[DFT (PBEsol)] PtGe3SSe3 (space group No. 8) (remark: without LO-TO splitting): highest-frequency Γ mode without LO–TO splitting = 247 cm⁻¹
[DFT (PBEsol)] KYTe2 (space group No. 164) (remark: without LO-TO splitting): highest-frequency Γ mode without LO–TO splitting = 191 cm⁻¹
[DFT (r2SCAN)] CdBeSe2 (space group No. 122) (remark: without LO-TO splitting): highest-frequency Γ mode without LO–TO splitting = 488 cm⁻¹
[DFT (PBEsol)] La3Y3Li3Mg2Al (space group No. 44), cell parameters taken from La3Y3Zn3Mg2Al (remark: without LO-TO splitting): highest-frequency Γ mode without LO–TO splitting = 312 cm⁻¹
[DFT (PBEsol)] In3Bi2 (space group No. 164) (remark: without LO-TO splitting): highest-frequency Γ mode without LO–TO splitting = 101 cm⁻¹
[MACE-MPA-0 (machine-learned potential)] CdSc2ZrO (space group No. 123) (remark: without LO-TO splitting): highest-frequency Γ mode without LO–TO splitting = 395 cm⁻¹
[DFT (r2SCAN)] LaInSe2 (space group No. 4) (remark: without LO-TO splitting): highest-frequency Γ mode without LO–TO splitting = 202 cm⁻¹
[DFT (PBEsol)] CaLaPd (space group No. 107) (remark: without LO-TO splitting): highest-frequency Γ mode without LO–TO splitting = 174 cm⁻¹
[DFT (r2SCAN)] CuGa3As2Te2 (space group No. 115) (remark: without LO-TO splitting): highest-frequency Γ mode without LO–TO splitting = 258 cm⁻¹
[SevenNet-l3i5 (machine-learned potential)] Ni2AuIn (space group No. 123) (remark: without LO-TO splitting): highest-frequency Γ mode without LO–TO splitting = 210 cm⁻¹
[DFT (PBEsol)] CuPt-ordered Ga2PAs, under 2 GPa (remark: without LO-TO splitting): highest-frequency Γ mode without LO–TO splitting = 361 cm⁻¹
[r2SCAN+rVV10] CsLa2CuSe4 (space group No. 63) (remark: without LO-TO splitting): highest-frequency Γ mode without LO–TO splitting = 204 cm⁻¹
[r2SCANh] CaNb6O16 (space group No. 38) (remark: without LO-TO splitting): highest-frequency Γ mode without LO–TO splitting = 899 cm⁻¹
[vdW-DF2] Li2Bi2O2SSe (space group P4mm) (remark: without LO-TO splitting): highest-frequency Γ mode without LO–TO splitting = 442 cm⁻¹
[PET-OMat-S (machine-learned potential)] Mn3CoPt4 (space group No. 12) (remark: not the ground state; without LO-TO splitting): highest-frequency Γ mode without LO–TO splitting = 230 cm⁻¹
[DFT (PBEsol)] CsCl-type MnRh (remark: without LO-TO splitting): highest-frequency Γ mode without LO–TO splitting = 233 cm⁻¹